Simulation summary

Crystal; Symmetry; Theory; Mass per unit volume [g cm⁻³]; Energy above the convex hull of competing phases [meV per atom]
Cu2CrF9; P-3c1; r²SCAN+U; 4.39; 1